Computed values

At the DFT-r2SCAN level, W2Cr3Mo (Amm2) shows a lowest optical phonon at the zone centre (negative if imaginary) of 134.7 cm⁻¹.

At the DFT-r2SCAN level, Mg3SnO (Pm-3m) shows a lowest optical phonon at the zone centre (negative if imaginary) of 160.2 cm⁻¹.

At the DFT-HSE06 level, CuPt (P4/nmm, #129) shows a lowest optical phonon at the zone centre (negative if imaginary) of 90.06 cm⁻¹.

According to PET-OMat-S (machine-learned potential), SrPd₃Au₂ (P6/mmm, #191) has a lowest optical phonon at the zone centre (negative if imaginary) of 39.13 cm⁻¹.

At the DFT-PBEsol level, Pt₂CuAl (P4mm, #99) shows a lowest optical phonon at the zone centre (negative if imaginary) of 89.34 cm⁻¹.

At the PBEsol+D3(BJ) level, Sr2TeI2 (R-3m) shows a lowest optical phonon at the zone centre (negative if imaginary) of 49.68 cm⁻¹, a mean electronic relative permittivity of 4.681, a long-wavelength refractive index (mean over directions) of 2.164 and a birefringence (extraordinary less ordinary index) of -0.070.

According to HISS, Ti2Rh (I4/mmm) (-1.2% biaxial strain in the (001) plane) has a lowest optical phonon at the zone centre (negative if imaginary) of 185.7 cm⁻¹.

At the PET-OMat-S (machine-learned potential) level, Zr5Cd (Cmmm) shows a lowest optical phonon at the zone centre (negative if imaginary) of 98.86 cm⁻¹.

According to PET-OMat-S (machine-learned potential), CaZnGa6 (P4/mmm) has a lowest optical phonon at the zone centre (negative if imaginary) of -47.36 cm⁻¹.

According to DFT-HSE06, MgAg₂SiSe₄ (I4̄2m, #121) (uniaxially strained by -1.5% along [001]) has a lowest optical phonon at the zone centre (negative if imaginary) of 42.81 cm⁻¹.

According to EAM (force field), AuCu (I4₁/amd, #141) has a lowest optical phonon at the zone centre (negative if imaginary) of 100.5 cm⁻¹.

According to DFT-PBEsol, In₂Al₃P₅ (I4̄m2, #119) (at 3 gigapascals) has a lowest optical phonon at the zone centre (negative if imaginary) of 53.38 cm⁻¹.